Simulation summary

Within a learned potential, harmonic, on a structure that the potential relaxed and DFT didn't, Zr3GeO in Cmcm is found to have a ratio of the lowest phonon gap's upper edge to its lower (1 if there is no gap) by a learned potential of 1.33, a zero-point energy by a learned potential of 41.8 meV per atom and a vibrational entropy at 298 K by a learned potential of 133.5 J/(mol K).
monoclinic La3Y2Si5 in C2/m, No. 12 was studied in PET-OMat, harmonic, on a structure that the potential relaxed and DFT didn't, where its ratio of the lowest phonon gap's upper edge to its lower (1 if there is no gap) by a learned potential equals 1.12, its zero-point energy by a learned potential equals 33.1 meV per atom and its vibrational entropy at 298 K by a learned potential equals 323 J/(mol K).